NbWV2S8 (space group Imm2); LDA; near-Fermi-level density of states (DOS, window half-width ≈ 0.4 eV) 0.554 states/eV per atom; spin polarisation near the Fermi level -7.00 %; maximum local spin moment 0.654 Bohr magnetons
Ge₂PdPtZr (space group I4̄m2, No. 119); TPSS; near-Fermi-level density of states (DOS, window half-width ≈ 0.4 eV) 0.564 states/eV per atom
Al₃Ba₂ (space group P1̄, No. 2), Hg_Al defect (site 1 of 2), 1 in every 18 substituted; HISS; near-Fermi-level density of states (DOS, window half-width ≈ 0.4 eV) 0.454 states/eV per atom
In₃Se₄ (space group R3̄m, No. 166), Zr_In defect (3-fold site), 1 in every 12 substituted; v2-sregTM; near-Fermi-level density of states (DOS, window half-width ≈ 0.4 eV) 0.266 states/eV per atom
Al₃Ru₄W (space group I4/mmm, No. 139), Al_W× defect, simulation box of 32 atoms; HSE12; near-Fermi-level density of states (DOS, window half-width ≈ 0.4 eV) 0.285 states/eV per atom
NbSn2 (space group Fddd), on the lattice of WSn2; PBEsol; near-Fermi-level density of states (DOS, window half-width ≈ 0.4 eV) 0.512 states/eV per atom; polycrystalline shear modulus in the Voigt-Reuss-Hill approximation 63.89 GPa; Young's modulus (Voigt–Reuss–Hill average) 167.3 GPa; polycrystalline Poisson's ratio ν (Hill average) 0.310; isotropic aggregate VP 5.097 km/s; transverse acoustic velocity vT in polycrystalline form 2.676 km/s
AlFe₂Hf (space group P4/mmm, No. 123), Hf_Al× defect, simulation box of 32 atoms; r2SCAN; near-Fermi-level density of states (DOS, window half-width ≈ 0.4 eV) 0.589 states/eV per atom; spin polarisation near the Fermi level -37.31 %; maximum local spin moment 1.172 Bohr magnetons
C₄Hf₂MoSi (space group P3m1, No. 156), ordered, space group P3m1, 10% unlike pairs; PBEsol; near-Fermi-level density of states (DOS, window half-width ≈ 0.4 eV) 0.280 states/eV per atom; relative energy taking the P3m1 atomic ordering with 40% unlike-species pairs as zero 4.578 meV/atom
CuMgPd₂ (space group P4/mmm, No. 123), Pt_Pd defect, 1 in every 16 substituted; HSE06; near-Fermi-level density of states (DOS, window half-width ≈ 0.4 eV) 0.180 states/eV per atom
L12 FePd₃, Cd_Fe defect, 1 in every 8 substituted; OFR2; near-Fermi-level density of states (DOS, window half-width ≈ 0.4 eV) 0.875 states/eV per atom; spin polarisation near the Fermi level -36.33 %; net μ_spin per cell 29.43 Bohr magnetons; maximum local spin moment 3.311 Bohr magnetons
AlCo₂Si₂ (space group P3̄m1, No. 164), Ga_Co defect, 1 in every 12 substituted; BLYP; near-Fermi-level density of states (DOS, window half-width ≈ 0.4 eV) 0.245 states/eV per atom
Co₂Mg₆Ni₃Rh (space group Immm, No. 71), (001)-plane biaxial strain: +2%; BLYP; near-Fermi-level density of states (DOS, window half-width ≈ 0.4 eV) 1.037 states/eV per atom; strain energy Es 6.293 meV/atom; average in-plane normal stress (+ tensile, − compressive) 3.358 GPa
Cu₂Pd (space group I4/mmm, No. 139), Hᵢ× defect, simulation box of 27 atoms; HSEsol; near-Fermi-level density of states (DOS, window half-width ≈ 0.4 eV) 0.185 states/eV per atom
Ca4InSb (space group P4/mmm), neutral In vacancy, 24-atom cell; r2SCAN+D4; near-Fermi-level density of states (DOS, window half-width ≈ 0.4 eV) 0.482 states/eV per atom
In₃Pu (space group Pm3̄m, No. 221); BEEF-vdW; near-Fermi-level density of states (DOS, window half-width ≈ 0.4 eV) 1.515 states/eV per atom; maximum local spin moment 5.489 Bohr magnetons
Al₃Co₃Si (space group R3̄m, No. 166), Siᵢ× defect, simulation box of 28 atoms; PBEsol; near-Fermi-level density of states (DOS, window half-width ≈ 0.4 eV) 0.581 states/eV per atom; maximum local spin moment 0.000 Bohr magnetons
BLaNRh (space group P4/nmm, No. 129); PBEsol+SOC; near-Fermi-level density of states (DOS, window half-width ≈ 0.4 eV) 0.215 states/eV per atom
AuGa₄Pd₃Sr₂ (space group P4̄m2, No. 115), Li_Ga defect (site 1 of 3), 1 in every 16 substituted; r2SCAN+SOC; near-Fermi-level density of states (DOS, window half-width ≈ 0.4 eV) 0.469 states/eV per atom
Pd₆Si₄Sr (space group P6̄m2, No. 187); r2SCAN+SOC; near-Fermi-level density of states (DOS, window half-width ≈ 0.4 eV) 0.359 states/eV per atom
hexagonal tantalum heminitride (space group P3̄1m, No. 162), O_N defect (site 2 of 2), 1 in every 9 substituted; HSE06; near-Fermi-level density of states (DOS, window half-width ≈ 0.4 eV) 0.327 states/eV per atom
CCoTb (space group P4₂/mmc, No. 131); HSE06; near-Fermi-level density of states (DOS, window half-width ≈ 0.4 eV) 0.222 states/eV per atom; spin polarisation near the Fermi level 14.30 %; maximum local spin moment 5.944 Bohr magnetons
Mg2GdAg (space group I4/mmm), Zn substituting for Mg, 1 in 16; r2SCAN; near-Fermi-level density of states (DOS, window half-width ≈ 0.4 eV) 0.450 states/eV per atom; net μ_spin per cell 0.001 Bohr magnetons; maximum local spin moment 7.451 Bohr magnetons
VRh3 (space group Pm-3m), Bi substituting for Rh, 1 in 24; r2SCAN (remark: doubtful: the average over energy may be far from the value at the Fermi level itself, and can even change the other way); near-Fermi-level density of states (DOS, window half-width ≈ 0.4 eV) 0.764 states/eV per atom
AlMn₅Pt₆ (space group C2/m, No. 12); PBEsol (remark: not the ground state); near-Fermi-level density of states (DOS, window half-width ≈ 0.4 eV) 0.791 states/eV per atom; spin polarisation near the Fermi level -0.47 %; maximum local spin moment 3.608 Bohr magnetons